Calculated properties

r2SCAN+rVV10 run on Cl3CsCu [C2/m] finished: energy above the convex hull = 6 meV atom⁻¹, atomization energy per atom = 3.24 eV/atom, mass density = 3.85 g/cc